r2SCAN gives Bi2RuFeO6 (space group R3) (remark: another spin order may be lower) a M_tot of 6.0 μB per formula unit. r2SCAN gives InZr3N5 (space group Cmcm) a total magnetic moment per formula unit of 0.00 μB. r2SCAN predicts that Ba2Ru3O8 (space group C2/m) has a net moment per formula unit of 0.00 μB. r2SCAN+rVV10 gives Tl2MgBr2Cl2 (space group I4/mmm) a total spin moment of 0.00 μB/formula unit. r2SCAN+rVV10 predicts that Mg2IrAs (space group F-43m) has a magnetic moment per formula unit of 0.00 μB. r2SCAN gives NaInSe2 (space group R-3m) a M_tot of 0.00 μB per formula unit. r2SCAN predicts that NiGe3 (space group Cmce) has a total magnetic moment of 0.00 μB/formula unit. r2SCAN+U predicts that FrUBr6 (space group R-3m) has a total magnetic moment per formula unit of 0.00 μB. r2SCAN predicts that V3Co2Rh3 (space group Pmmm) has a net magnetic moment of 0.00 μB per formula unit. r2SCAN gives MgAl2Nb4O10 (space group Pnnm) a total magnetic moment of 0.00 μB per formula unit. HSE06 gives Ca2AlPN4 (space group P21/m) a magnetic moment per formula unit of 0.00 μB. PBE predicts that Cu2CdZnO4 (space group Pm) has a net magnetic moment of 0.47 μB/formula unit. r2SCAN+rVV10 predicts that CsOsP (space group P4/nmm) has a net moment per formula unit of 0.16 μB. r2SCAN+rVV10 gives hexagonal FeInO3 a M_tot of 0.00 μB per formula unit. PBEsol gives Ti6CN2 (space group P-31m) (remark: doubtful; another spin order may be lower) a net magnetic moment of 0.60 μB/formula unit. r2SCAN+rVV10 predicts that GeCl (space group P-3m1) has a total magnetic moment per formula unit of 0.00 μB.